Simulation summary

According to DFT-r2SCAN, Ag6AuSn (Pmm2) has a bulk resistivity times mean free path along the axis where the product is largest of 17.2 ×10⁻¹⁶ Ω m².

According to r2SCAN+rVV10, a film of tetragonal FePt (001) on monoclinic Li3TaO4 (001) (remark: this method failed a lab check: work of separation) has a work of separation of 1.36 J m⁻².

According to DFT-r2SCAN, CaPt2GeSi (P4/nmm) has a K_0 of 129 GPa.

According to PET-OMat-S (machine-learned potential), Fe2PtAlC (P4/mmm) has a minimum optical phonon frequency ω_min at the Γ point (imaginary modes negative) of 45.30 cm-1.